Computed values

Q: What does PBEsol, harmonic give for Na2SrHgSb2 (Pmc21) (element: Hg)?
A: The ratio of the lowest phonon gap's upper edge to its lower (1 if there is no gap) by PBEsol is 1.09, the zero-point energy by PBEsol is 18.8 meV per atom, the vibrational entropy at 298 K by PBEsol is 276.6 J/(mol K), the mean frequency of Hg's vibrations by PBEsol is 57 cm⁻¹, the mean force constant of Hg by PBEsol is 50 N/m and the root-mean-square displacement of Hg along one axis at 0 K by PBEsol is 0.0435 Å.

Q: What does PET-OMAD-S (machine-learned potential) give for α-gallium mononitride (GaN)?
A: The lowest optical phonon at the zone centre (negative if imaginary) is 132.5 cm⁻¹, the mean linear thermal expansion coefficient at 300 K is 4.407 10⁻⁶/K, the thermal expansion coefficient across the c axis at 300 K is 3.868 10⁻⁶/K, the thermal expansion coefficient along the c axis at 300 K is 5.485 10⁻⁶/K, the mean Grüneisen parameter at 300 K is 0.916 and the heat capacity at constant pressure at 300 K is 35.98 J/(mol K).
When it is measured, the linear thermal expansion coefficient is 5.59 10⁻⁶/K (hexagonal), the linear thermal expansion coefficient is 5.59 10⁻⁶/K (hexagonal, in the basal plane), the linear thermal expansion coefficient is 3.17 10⁻⁶/K (wurtzite, along c) and the heat capacity is 35.2 J/(mol K).

Task: estimate the a learned potential, harmonic, on a structure that the potential relaxed and DFT didn't result for intermetallic KPtTl (Pnma).
Answer: ratio of the lowest phonon gap's upper edge to its lower (1 if there is no gap) by a learned potential 1, zero-point energy by a learned potential 17.9 meV per atom and vibrational entropy at 298 K by a learned potential 140.7 J/(mol K)

Q: What does DFT-PBEsol give for K4ICl3 (Pm-3m)?
A: The mean electronic relative permittivity is 2.510, the mean linear thermal expansion coefficient at 300 K is 46.99 10⁻⁶/K, the mean Grüneisen parameter at 300 K is 1.888, the heat capacity at constant pressure at 300 K is 211.28 J/(mol K), the entropy at 298.15 K is 376.16 J/(mol K) and the long-wavelength refractive index (mean over directions) is 1.584.

Q: What does DFT-PBEsol give for LuAuSn (F-43m)?
A: The lowest optical phonon at the zone centre (negative if imaginary) is 132.1 cm⁻¹, the mean linear thermal expansion coefficient at 300 K is 10.34 10⁻⁶/K, the mean Grüneisen parameter at 300 K is 1.739, the heat capacity at constant pressure at 300 K is 74.25 J/(mol K) and the entropy at 298.15 K is 126.51 J/(mol K).

Q: What does PBEsol, quasi-harmonic to first order, at constant pressure, with the electrons' part, if any give for the lutetium gallium telluride LuGaTe2 (Fd-3m)?
A: The heat capacity at constant pressure at 300 K by PBEsol is 100.4 J/(mol K).

Task: estimate the PBEsol, quasi-harmonic to first order, at constant pressure, with the electrons' part, if any result for Y3Rh2B14 (P2/m).
Answer: heat capacity at constant pressure at 300 K by PBEsol 306 J/(mol K)

Task: estimate the r2SCAN+U, harmonic, at constant volume result for the strontium manganese iron oxide Sr2MnFeO6 (Fm-3m).
Answer: harmonic heat capacity at 298 K by r2SCAN+U 209 J/(mol K)

Task: estimate the DFT-PBEsol result for Heusler NbRu2Al (under 6 GPa pressure).
Answer: lowest optical phonon at the zone centre (negative if imaginary) 215.1 cm⁻¹, mean linear thermal expansion coefficient at 300 K 5.394 10⁻⁶/K, mean Grüneisen parameter at 300 K 1.686, heat capacity at constant pressure at 300 K 90.44 J/(mol K) and entropy at 298.15 K 99.64 J/(mol K)

Task: estimate the a learned potential, harmonic, on a structure that the potential relaxed and DFT didn't result for K4Cu3Sn20 (R3) (element: K).
Answer: ratio of the lowest phonon gap's upper edge to its lower (1 if there is no gap) by a learned potential 1.05, zero-point energy by a learned potential 19.6 meV per atom, vibrational entropy at 298 K by a learned potential 1261 J/(mol K), mean frequency of K's vibrations by a learned potential 72 cm⁻¹ and root-mean-square displacement of K along one axis at 298 K by a learned potential 0.235 Å

Task: estimate the DFT-PBEsol result for the calcium gold antimonide CaAuSb (F-43m).
Answer: lowest optical phonon at the zone centre (negative if imaginary) 105.2 cm⁻¹, mean linear thermal expansion coefficient at 300 K 15.82 10⁻⁶/K, mean Grüneisen parameter at 300 K 1.958, heat capacity at constant pressure at 300 K 74.34 J/(mol K) and entropy at 298.15 K 124.95 J/(mol K)

Q: What does PBEsol, quasi-harmonic to first order, at constant pressure give for B2 MgTl?
A: The heat capacity at constant pressure at 300 K by PBEsol is 52.0 J/(mol K).